Al5In3N4P4 (Cm)
functional: PET-OMat-S (machine-learned potential)
volume of the conventional unit cell (32 atoms): 541.0 Å³

C6F4I2 (P21/c)
functional: PET-MAD-S 1.6+D3(BJ) (machine-learned potential)
volume of the conventional unit cell: 426.1 Å³
number of atoms in the cell: 24
volume per atom: 17.75 Å³